Computed values

LaRu2Si2N (space group I4/mmm); HSE06 hybrid DFT (remark: without LO-TO splitting); highest zone-center phonon: 982 cm⁻¹
LuNiF₆ (space group R3̄); GGA-PBEsol (remark: without LO-TO splitting); highest zone-center phonon: 586 cm⁻¹
NaAlTe₂ (space group I4̄2d), fixed AgAlTe₂ cell; HSE06 hybrid DFT (remark: without LO-TO splitting); highest zone-center phonon: 353 cm⁻¹
CaTiCl₅ (space group C2/c); GGA-PBEsol (remark: without LO-TO splitting); highest zone-center phonon: 335 cm⁻¹